DFT results

crystal; space group; method; remark; total magnetic moment [μB per formula unit]
MnO4Pt; P2/m; r2SCAN; -; 0.00
Co3Ru; P-3m1; PBEsol; another spin order may be lower; 4.43
K2Cd2Te3; Cmc21; r2SCAN; -; 0.00
γ2′-AuCd; -; r2SCAN; -; 0.00
Mo2P2O11; Cm; r²SCAN+U; -; 0.00
BiScTe3; R3m; r²SCANh; -; 0.00
Cl4SrZn; I41/a; r²SCAN+rVV10; -; 0.00
Hf2KLaS6; C2/m; PBEsol; -; 0.00
Rh10GeAs4; R-3m; r2SCAN; -; 0.00
CuNO6W; P21; r²SCAN+rVV10; -; 0.00
Na2FeO4; Cmcm; r²SCANh; -; 0.00
Ag2Co3Mo2; R3m; r2SCAN; another spin order may be lower; 5.08
HfCrPd6; P4/mmm; WC; another spin order may be lower; 2.79
Ga7O48Sc23Sn2; P1; HSE06; -; 0.00
Ti5Co4Al; P4/mmm; r2SCAN; -; 4.68
O3SbSc; R3m; r2SCAN; -; 0.00
wurtzite MnTe; P63mc; LDA; not the ground state; 4.92
AuLiSb; P63/mmc; PBEsol; -; 0.00
MnFeAl2Sn2; P-4m2; r²SCAN+rVV10; another spin order may be lower; 4.30
Mg2Ni3Pt3; Pmmm; PBEsol; another spin order may be lower; 1.97
AgBr2ClGaH2Si3; P-1; r2SCAN; -; 0.00
Ba7O2(O2)5; I4/mmm; r2SCAN; -; 0.00
Cu5Ga2NiS8; P-42m; r2SCAN; the magnetic order is undecided; 1.27
1T-MnO2; P-3m1; LAK; -; 3.00
NaO4V2; C2/c; BEEF-vdW; -; 3.00
Cl2IN3Sr6; P-3m1; r2SCAN; -; 0.00
C2TiV2; Immm; PBEsol; -; 0.00
L12 MnNi3; Pm-3m; r2SCAN; -; 5.55
Co4ZnSi3; R3; TM; -; 2.05
AsMn3; Pm-3n; r2SCAN; -; 3.38
BrIrTe; P213; optB86b-vdW; -; 0.00
CsGaS3; P21/c; r2SCAN; -; 0.00